{"formula": "PbMgZnF6", "sg": "P-31c", "xc": "r2SCAN", "electric field gradient V_zz at Zn [×10²¹ V/m²]": 1.05, "electric field gradient asymmetry η at the zinc nucleus": 0.00, "abs(C_Q) for Zn [MHz]": 3.09, "Zn NQR frequency ν_NQR (highest line) [MHz]": 0.928, "electric field gradient V_zz at F [×10²¹ V/m²]": -4.83, "electric field gradient asymmetry η at the fluorine nucleus": 0.73}
{"formula": "Sc₂V₃Si₄", "sg": "P4₁2₁2", "xc": "r2SCAN", "electric field gradient V_zz at Sc [×10²¹ V/m²]": -1.23, "electric field gradient asymmetry η at the scandium nucleus": 0.72, "abs(C_Q) for Sc [MHz]": 6.56, "Sc NQR frequency ν_NQR (highest line) [MHz]": 1.33}